First-principles data

HSE06 hybrid DFT gives CaSO₃ (calcium sulphite) [R3̄, rhombohedral] a calculated bandgap energy of 6.40 eV.
MS0 gives Nb₅Te₂ [I4/mmm, tetragonal] a calculated bandgap energy of 0.00 eV.
r2SCAN meta-GGA predicts that LiCu₅F₁₂ [Cmmm, orthorhombic] has a calculated bandgap energy of 0.00 eV.
HSE06 hybrid DFT gives Bi₈TiF₆ [C2/m, monoclinic] a calculated bandgap energy of 1.17 eV.